Computed values

zinc-blende ZnS (F-43m) | DFT-PBE | cell volume: 161.7 Å³ | number of atoms in the cell: 8
MnP-type palladium monogermanide | DFT-PBEsol | cell volume: 126.6 Å³ | number of formula units Z: 4
Ba2Zn2SiSn (P-6m2) | PET-MAD-S 1.6 (machine-learned potential) | cell volume (6 atoms): 175.8 Å³
delta-WN (P-6m2) | DFT-PBEsol | cell volume (2 atoms): 20.16 Å³ | volume per atom: 10.08 Å³